Simulation summary

[PET-OMat-S (machine-learned potential)] beta1-Ni3Si, uniaxially strained by -2.4% along [110], zero transverse strain: E_strained − E_unstrained = 7.598 meV atom⁻¹, stress along the uniaxial loading direction (positive for tension) = -9.497 GPa
[PET-OMAD-S (machine-learned potential)] zinc-blende AlP [F-43m], (001)-plane biaxial strain: +3%, cell clamped out of plane: E_strained − E_unstrained = 19.95 meV atom⁻¹, ⟨σ∥⟩ (tension positive) = 4.918 GPa
[SevenNet-0 (machine-learned potential)] AlSb [F-43m], +3% uniaxial strain along [110]: E_strained − E_unstrained = 3.873 meV atom⁻¹, stress along the uniaxial loading direction (positive for tension) = 1.382 GPa
[Vashishta (force field)] zinc-blende InP [F-43m], +1.5% biaxial strain in the (111) plane: E_strained − E_unstrained = 4.531 meV atom⁻¹, ⟨σ∥⟩ (tension positive) = 1.876 GPa
[DFT (PBEsol)] AlB2P2As [I-4m2], uniaxially strained by +1.5% along [001], zero transverse strain: E_strained − E_unstrained = 2.538 meV atom⁻¹, stress along the uniaxial loading direction (positive for tension) = 3.652 GPa
[DFT (PBEsol)] fluorite CaF2, under uniaxial strain of +0.5% in the [001] direction: E_strained − E_unstrained = 0.068 meV atom⁻¹, stress along the uniaxial loading direction (positive for tension) = 0.719 GPa
[PET-MAD-S 1.6 (machine-learned potential)] wurtzite AlN [P63mc], +0.75% uniaxial strain along [11-20]: E_strained − E_unstrained = 0.620 meV atom⁻¹, stress along the uniaxial loading direction (positive for tension) = 2.482 GPa
[PET-OMat-S (machine-learned potential)] AlBN2 [P3m1], +1.2% equibiaxial strain in (10-10): E_strained − E_unstrained = 3.630 meV atom⁻¹, ⟨σ∥⟩ (tension positive) = 5.926 GPa
[rigid-ion Morse (force field)] ZnO, -1.5% equibiaxial strain in (0001): E_strained − E_unstrained = 3.272 meV atom⁻¹, ⟨σ∥⟩ (tension positive) = -3.078 GPa
[SevenNet-0 (machine-learned potential)] NaInO2 [R-3m], uniaxially strained by -2.25% along [0001], zero transverse strain: E_strained − E_unstrained = 3.050 meV atom⁻¹, stress along the uniaxial loading direction (positive for tension) = -3.401 GPa
[PET-MAD-S 1.6 (machine-learned potential)] rock-salt YSe, (001)-plane biaxial strain: +2%, cell clamped out of plane: E_strained − E_unstrained = 11.94 meV atom⁻¹, ⟨σ∥⟩ (tension positive) = 3.881 GPa
[MACE-MPA-0 (machine-learned potential)] rutile TiO2, -0.5% equibiaxial strain in (001): E_strained − E_unstrained = 0.549 meV atom⁻¹, ⟨σ∥⟩ (tension positive) = -1.661 GPa
[PET-OMat-S (machine-learned potential)] 6H-SiC [P63mc], -1.5% uniaxial strain along [0001]: E_strained − E_unstrained = 3.954 meV atom⁻¹, stress along the uniaxial loading direction (positive for tension) = -8.090 GPa
[PET-MAD-S 1.6 (machine-learned potential)] CrB-type NiB, +2% equibiaxial strain in (001): E_strained − E_unstrained = 8.552 meV atom⁻¹, ⟨σ∥⟩ (tension positive) = 8.436 GPa
[Stillinger-Weber (force field)] Zn2SSe [P3m1], -0.5% equibiaxial strain in (0001): E_strained − E_unstrained = 0.449 meV atom⁻¹, ⟨σ∥⟩ (tension positive) = -0.665 GPa
[DFT (PBEsol)] Mg2SiO4 [Fd-3m], -1.6% equibiaxial strain in (001): E_strained − E_unstrained = 6.034 meV atom⁻¹, ⟨σ∥⟩ (tension positive) = -6.279 GPa
[PET-OMAD-S (machine-learned potential)] hexagonal ReB2 [P63/mmc], -0.5% uniaxial strain along [0001]: E_strained − E_unstrained = 0.552 meV atom⁻¹, stress along the uniaxial loading direction (positive for tension) = -4.076 GPa
[optB88-vdW] graphite (C) [P6_3/mmc], +1.2% equibiaxial strain in (0001): E_strained − E_unstrained = 9.289 meV atom⁻¹, ⟨σ∥⟩ (tension positive) = 13.91 GPa
[r2SCAN meta-GGA] SnSi3 [Fmm2], +1% equibiaxial strain in (001): E_strained − E_unstrained = 2.048 meV atom⁻¹, ⟨σ∥⟩ (tension positive) = 1.319 GPa
[Stillinger-Weber (force field)] CdTe, +3% equibiaxial strain in (001): E_strained − E_unstrained = 8.562 meV atom⁻¹, ⟨σ∥⟩ (tension positive) = 1.290 GPa
[GFN1-xTB (tight binding)] alpha-Ti [P6_3/mmc], (0001)-plane biaxial strain: -3.6%, cell clamped out of plane: E_strained − E_unstrained = 55.23 meV atom⁻¹, ⟨σ∥⟩ (tension positive) = -15.65 GPa
[MACE-MPA-0 (machine-learned potential)] shandite-type Ni3Sn2S2 [R-3m], uniaxially strained by +2.4% along [0001], zero transverse strain: E_strained − E_unstrained = 3.910 meV atom⁻¹, stress along the uniaxial loading direction (positive for tension) = 3.010 GPa
[PET-MAD-S 1.6 (machine-learned potential)] BeZnSe2 [R3m], +0.5% equibiaxial strain in (0001): E_strained − E_unstrained = 0.451 meV atom⁻¹, ⟨σ∥⟩ (tension positive) = 0.719 GPa
[PET-OMAD-S (machine-learned potential)] rock-salt ZrN [Fm-3m], +1.2% equibiaxial strain in (001): E_strained − E_unstrained = 5.898 meV atom⁻¹, ⟨σ∥⟩ (tension positive) = 6.496 GPa
[PET-MAD-S 1.6 (machine-learned potential)] B3 BeS, uniaxially strained by +2.4% along [111], zero transverse strain: E_strained − E_unstrained = 5.343 meV atom⁻¹, stress along the uniaxial loading direction (positive for tension) = 4.801 GPa
[GFN1-xTB (tight binding)] In2GaN3 [P-3m1], +2% equibiaxial strain in (0001): E_strained − E_unstrained = 6.418 meV atom⁻¹, ⟨σ∥⟩ (tension positive) = 3.804 GPa
[r2SCAN meta-GGA] GaSb, -3.6% equibiaxial strain in (001): E_strained − E_unstrained = 22.93 meV atom⁻¹, ⟨σ∥⟩ (tension positive) = -3.794 GPa
[DFT (PBE)] MgZnTe2 [P-4m2], (001)-plane biaxial strain: -4.5%, cell clamped out of plane: E_strained − E_unstrained = 38.11 meV atom⁻¹, ⟨σ∥⟩ (tension positive) = -4.586 GPa
[LAK] ceria (CeO2) [Fm-3m], uniaxially strained by +2% along [111], zero transverse strain: E_strained − E_unstrained = 3.091 meV atom⁻¹, stress along the uniaxial loading direction (positive for tension) = 4.482 GPa
[PET-MAD-S 1.6+D3(BJ) (machine-learned potential)] H2CdO2 [P-3m1], -2.4% biaxial strain in the (0001) plane, other dimensions held: E_strained − E_unstrained = 6.425 meV atom⁻¹, ⟨σ∥⟩ (tension positive) = -4.595 GPa
[PET-OMat-S (machine-learned potential)] Mo, [001], [110] shear strain component = +3%: E_strained − E_unstrained = 4.116 meV atom⁻¹, shear stress τ = 2.801 GPa
[r2SCAN meta-GGA] In2GaAlSe6 [R3], +1% uniaxial strain along [0001]: E_strained − E_unstrained = 0.714 meV atom⁻¹, stress along the uniaxial loading direction (positive for tension) = 0.978 GPa